| Crystal | Method | Remark | Result |
|---|---|---|---|
| Li(100) [Im$\bar{3}$m] on a Ho(10$\bar{1}$0) [P6$_{3}$/mmc] substrate, coincidence cell 3 | r2SCAN+rVV10 | - | work of interfacial separation 1.30 J/m^2; minimum atom–atom distance between film and substrate 3.09 Å; Φ(Li) − Φ(Ho) -0.449 eV |
| Fm-3m CoSi2(111) on I41/amd HfSiO4(101) | r2SCAN+rVV10 | this method failed a lab check: work of separation | work of interfacial separation 1.16 J/m^2 |
| Sn(100) on TiSi2(010) (C49 structure) | r2SCAN+rVV10 | - | work of separation (WoS) 1.50 J/m^2; min(W$_{sep}$, 2γ_metal) 1.19 J/m^2; Young's contact angle 0 °; interfacial distance 2.11 Å |
| Ir$_{3}$Si$_{4}$(100) [Pnma] on an AlInAs$_{2}$(001) [P$\bar{4}$m2] [zincblende (100)] substrate | r2SCAN+rVV10 | this method failed a lab check: work of separation | work of interfacial separation 1.70 J/m^2 |
| Fm-3m Ir2P(100) on I41/amd Mo2N(001) | r2SCAN+rVV10 | - | work of interfacial separation 4.49 J/m^2; minimum atom–atom distance between film and substrate 2.12 Å; Φ(Ir$_{2}$P) − Φ(Mo$_{2}$N) 1.46 eV |
| Ag(111) on top of orthorhombic perovskite-structured SrHfO$_{3}$(001) | r2SCAN+rVV10 | this method failed a lab check: a work of adhesion's change between two substrates | work of separation (WoS) 0.840 J/m^2; min(W$_{sep}$, 2γ_metal) 0.841 J/m^2; Young's contact angle 109 ° |
| Cu(111) [Fm$\bar{3}$m] on a MgAu(110) [Pm$\bar{3}$m] substrate, coincidence cell 2 | r2SCAN+rVV10 | - | work of interfacial separation 2.49 J/m^2; minimum atom–atom distance between film and substrate 2.50 Å; Φ(Cu) − Φ(MgAu) 0.740 eV |
| SrBi$_{2}$Ta$_{2}$O$_{9}$(100) [Cmc2$_{1}$] on a ZnAl$_{2}$Se$_{4}$(100) [I$\bar{4}$] substrate | r2SCAN+rVV10 | - | work of interfacial separation 1.08 J/m^2; minimum atom–atom distance between film and substrate 1.81 Å; potential step due to the interface dipole -0.92 eV |